La3InB (space group Pm-3m) / r2SCAN / L* (CIELAB colour): 78 / CIELAB a*: 3 / colour coordinate b*: 2 / CIELAB chroma: 3
Ba2Au6InGa (space group C2/m) / r2SCAN / L* (CIELAB colour): 82 / CIELAB a*: 0.00 / colour coordinate b*: 5 / CIELAB chroma: 5
Nb3Ga2 (space group P4/mbm) / r2SCAN / L* (CIELAB colour): 76 / CIELAB a*: 1 / colour coordinate b*: 1 / CIELAB chroma: 1
Li5Mg7 (space group C2/m) / r2SCAN / L* (CIELAB colour): 91 / CIELAB a*: -1 / colour coordinate b*: -2 / CIELAB chroma: 2
Y2Bi (space group I4/mmm) / r2SCAN+rVV10 / L* (CIELAB colour): 66 / CIELAB a*: 1 / colour coordinate b*: -6 / CIELAB chroma: 6
YSc5Pd6 (space group Cmmm) / r2SCAN / L* (CIELAB colour): 72 / CIELAB a*: 8 / colour coordinate b*: 24 / CIELAB chroma: 25
Sc2CoPt (space group P4/mmm) / r2SCAN / L* (CIELAB colour): 72 / CIELAB a*: 4 / colour coordinate b*: -5 / CIELAB chroma: 6
Ba10Sb4O3 (space group I4/mmm) / r2SCAN+rVV10 / L* (CIELAB colour): 60 / CIELAB a*: -4 / colour coordinate b*: -5 / CIELAB chroma: 6
Y2NiPt3In2 (space group P3m1) / r2SCAN / L* (CIELAB colour): 77 / CIELAB a*: 3 / colour coordinate b*: 8 / CIELAB chroma: 9
ordered Ta2.5Nb0.5Ir (space group P-4m2) / r2SCAN / L* (CIELAB colour): 83 / CIELAB a*: 1 / colour coordinate b*: -3 / CIELAB chroma: 3
Y3Cu2Al7 (space group R-3m) / r2SCAN / L* (CIELAB colour): 81 / CIELAB a*: 0.00 / colour coordinate b*: 0.00 / CIELAB chroma: 0.00
Sc2Zn16Ge (space group R3m) / r2SCAN / L* (CIELAB colour): 82 / CIELAB a*: 2 / colour coordinate b*: -5 / CIELAB chroma: 5
ScFe3B2 (space group P6/mmm) / r2SCAN / L* (CIELAB colour): 80 / CIELAB a*: -1 / colour coordinate b*: 8 / CIELAB chroma: 8
BaSrAu2In2 (space group P-3m1) / r2SCAN / L* (CIELAB colour): 82 / CIELAB a*: -3 / colour coordinate b*: 8 / CIELAB chroma: 9
Sc3Zn2Ga (space group P4/mmm) / r2SCAN / L* (CIELAB colour): 78 / CIELAB a*: 1 / colour coordinate b*: 5 / CIELAB chroma: 5
Zr2CuZn (space group P4/mmm) / r2SCAN / L* (CIELAB colour): 79 / CIELAB a*: -1 / colour coordinate b*: 7 / CIELAB chroma: 7
V2Ni3Pt4 (space group C2/m) / r2SCAN / L* (CIELAB colour): 89 / CIELAB a*: -1 / colour coordinate b*: 2 / CIELAB chroma: 2
Nb2Se (space group C2/m) / r2SCAN / L* (CIELAB colour): 77 / CIELAB a*: 0.00 / colour coordinate b*: 3 / CIELAB chroma: 3
Zr3Cu4Zn4 (space group Immm) / r2SCAN / L* (CIELAB colour): 81 / CIELAB a*: 2 / colour coordinate b*: 7 / CIELAB chroma: 7
BaPdIn (space group P213) / r2SCAN / L* (CIELAB colour): 77 / CIELAB a*: 1 / colour coordinate b*: 9 / CIELAB chroma: 9
Li5Sr2Ag5 (space group Pmmm) / r2SCAN / L* (CIELAB colour): 92 / CIELAB a*: -1 / colour coordinate b*: 3 / CIELAB chroma: 3
Ta3W (space group R-3m) / r2SCAN / L* (CIELAB colour): 75 / CIELAB a*: 0.00 / colour coordinate b*: 0.00 / CIELAB chroma: 0.00
Y4ZrPd15 (space group P4/mmm) / r2SCAN / L* (CIELAB colour): 78 / CIELAB a*: 0.00 / colour coordinate b*: -5 / CIELAB chroma: 5
ZrW6Mo5 (space group Immm) / r2SCAN / L* (CIELAB colour): 80 / CIELAB a*: 2 / colour coordinate b*: 0.00 / CIELAB chroma: 2
YCu4Si2 (space group Cmmm) / r2SCAN / L* (CIELAB colour): 74 / CIELAB a*: 4 / colour coordinate b*: 2 / CIELAB chroma: 5
Zr4MnFe3 (space group P4/mmm) / r2SCAN / L* (CIELAB colour): 75 / CIELAB a*: -1 / colour coordinate b*: 0.00 / CIELAB chroma: 1
BaAu4Zn2 (space group I4/mmm) / r2SCAN / L* (CIELAB colour): 84 / CIELAB a*: -3 / colour coordinate b*: 1 / CIELAB chroma: 3
Hf6IrSn (space group R-3) / r2SCAN / L* (CIELAB colour): 79 / CIELAB a*: -2 / colour coordinate b*: 6 / CIELAB chroma: 6
ScZrRuCu (space group P4mm) / r2SCAN / L* (CIELAB colour): 76 / CIELAB a*: -2 / colour coordinate b*: 4 / CIELAB chroma: 4
Mg8Ir4B (space group Fd-3m) / r2SCAN / L* (CIELAB colour): 82 / CIELAB a*: -2 / colour coordinate b*: 3 / CIELAB chroma: 4
V2MnRh (space group P4/mmm) / r2SCAN / L* (CIELAB colour): 79 / CIELAB a*: 0.00 / colour coordinate b*: 4 / CIELAB chroma: 4
Sc2Ni2Zn (space group Immm) / r2SCAN / L* (CIELAB colour): 76 / CIELAB a*: 0.00 / colour coordinate b*: 0.00 / CIELAB chroma: 0.00